DFT results

compound & symmetry & system & functional & remark & result \\
\hline
Ir$_{2}$Si & Pnma, orthorhombic & - & DFT-r2SCAN & - & PDOS(E$_{F}$) of iridium 5d orbitals per eV per atom of Ir 0.58; PDOS(E$_{F}$) of silicon 3p orbitals per eV per atom of Si 0.078 \\
ZnAl$_{2}$Se$_{3}$S & P1, triclinic & temp. 300 K & DFT-r2SCAN & - & frequency below which phonons contribute 50% of κ$_{L}$ 45 cm^-1; frequency below which phonons contribute 90% of κ$_{L}$ 73 cm^-1 \\
ZnReN$_{3}$ & R3c, rhombohedral & - & DFT-r2SCAN & - & magnetization M 0.00 μ_B/atom \\
BaGa(BO$_{3}$)F$_{2}$ & P6$_{3}$/m, hexagonal & Ga vacancy defect & r²SCAN with HSE06 band edges & - & N$_{unpaired}$ (q = +3) 0.00; N$_{unpaired}$ (q = +2) 1; N$_{unpaired}$ (q = +1) 2; N$_{unpaired}$ (q = -1) 2; N$_{unpaired}$ (q = -2) 1; N$_{unpaired}$ (q = -3) 0.00 \\
Ta$_{4}$VRe$_{6}$Si & Amm2, orthorhombic & - & N12 & - & heat of formation -0.32 eV per atom \\
Pb3Zr2TiO9 & Cm & electrons & r²SCAN with spin–orbit coupling & - & (S²σ/τ)_max at T = 300 K 7.5 ×10¹⁰ W/(m K² s); (S²σ/τ)_max at T = 600 K 18 ×10¹⁰ W/(m K² s); (S²σ/τ)_max at T = 900 K 23 ×10¹⁰ W/(m K² s) \\
V7Sn & I4/mmm & - & DFT-r2SCAN & - & DOS within ~0.2 eV of E$_{F}$ 1.168 states/eV per atom \\
BiAsSe & Pnma & - & r²SCAN+D3(BJ) & - & DOS within ~0.4 eV of E$_{F}$ 0.079 states/eV per atom \\
Rb$_{2}$Se$_{3}$ & Cmc2$_{1}$, orthorhombic & - & DFT-r2SCAN & signs depend on the cell's orientation & second-order nonlinear coefficient d$_{31}$ -196 pm/V; second-order nonlinear coefficient d$_{33}$ -195 pm/V; second-order nonlinear coefficient d$_{32}$ -6.20 pm/V \\
Ni$_{0.375}$Cu$_{0.625}$WO$_{4}$ & P2/c, monoclinic & random-alloy phase & r²SCAN+U & - & mean magnitude of m$_{s}$(Cu) inside atomic spheres 0.69 Bohr magnetons; mean magnitude of m$_{s}$(Ni) inside atomic spheres 1.70 Bohr magnetons \\
Nb$_{3}$SeBr$_{6}$Cl & P3m1, trigonal & - & r²SCAN+rVV10 & - & per-atom electron population of the occupied Cl(3p) states 5.4; centre of gravity of the occupied Cl 3p states with respect to the top of the valence band -4.09 eV \\
VSiP & C2/m, monoclinic & - & DFT-r2SCAN & - & elastic constant C$_{46}$ -1.7 GPa \\
YSc$_{5}$In$_{3}$ & P6$_{3}$/mcm, hexagonal & - & DFT-r2SCAN & - & elastic constant C$_{11}$ 127 GPa; elastic constant C$_{12}$ 58.8 GPa; elastic constant C$_{13}$ 28.4 GPa; elastic constant C$_{33}$ 122 GPa; elastic constant C$_{44}$ 44.4 GPa \\
Ti$_{3}$NiBi & P2$_{1}$/m, monoclinic & - & DFT-r2SCAN & - & per-atom electron population of the occupied Bi(6p) states 3.9; barycentre of the filled part of the Bi 6p band referenced to the Fermi energy -3.49 eV \\
MnPt$_{3}$Se$_{8}$ & R$\bar{3}$m, rhombohedral & - & r²SCAN+rVV10 & - & elastic constant C$_{11}$ 130 GPa; elastic constant C$_{12}$ 41.7 GPa; elastic constant C$_{13}$ 15.8 GPa; elastic constant C$_{33}$ 34.5 GPa; elastic constant C$_{44}$ 7.8 GPa; elastic constant C$_{14}$ 1.2 GPa \\
non-crystalline Ge$_{0.17}$Se$_{0.55}$S$_{0.28}$ & - & - & r²SCAN+rVV10 & a learned potential made the glass; this method failed its lab check; its conductivities tend to be low & harmonic (Allen-Feldman) thermal conductivity at 600 K 0.129 W m⁻¹ K⁻¹ \\
W$_{2}$O$_{2}$(PO$_{4}$)(P$_{2}$O$_{7}$) & P$\bar{1}$, triclinic & (01$\bar{1}$) facet, O-terminated, with O (out of 3 O), WOP, O, 2 O (out of 3 O) and O beneath & r²SCAN+U & - & displacement of surface oxygen atoms away from the middle of the slab -0.02 Å \\
Y$_{2}$Pt$_{2}$Bi & P4/mbm, tetragonal & - & DFT-r2SCAN & metallic, and in good metals electrons carry most of the heat & B/G 2.87; longitudinal wave velocity 3.61 km s⁻¹; speed of sound (transverse waves) 1.76 km s⁻¹; average elastic wave velocity v$_{m}$ 1.98 km s⁻¹; Θ$_{D}$ 208 K; glass limit of κ$_{lat}$ 0.49 W m⁻¹ K⁻¹ \\
CdIn$_{2}$SiO$_{6}$ & R3, rhombohedral & uniaxial strain ε = +1.5% along [0001] & GW (G₀W₀@r²SCAN) & - & theoretical energy gap 2.77 eV \\
Cd$_{2}$Zn$_{2}$SeS$_{3}$ & C2, monoclinic & - & HISS & - & lowest zone-center optical phonon frequency (negative if imaginary) 67.49 cm^-1 \\
ScHf2Co3 & P4/mmm & - & DFT-r2SCAN & - & N(E$_{F}$) with SOC 0.36 per eV per atom; SOC-corrected cohesive energy 5.40 eV per atom \\
RuPSe & P2$_{1}$/c, monoclinic & P vacancy defect & r²SCAN with HSE06 band edges & further charges may be stable & N$_{unpaired}$ (q = 0) 1; N$_{unpaired}$ (q = -1) 0.00 \\
AgAlTe2 & I-42d & (110) surface, ending in Te over AgAl, from the bulk band edges & r²SCAN+rVV10 & - & valence band maximum below the vacuum level 5.38 eV \\
Cd$_{2}$Hg$_{2}$Se$_{3}$Te & P3m1, trigonal & - & DFT-PBEsol & - & theoretical energy gap 0.00 eV \\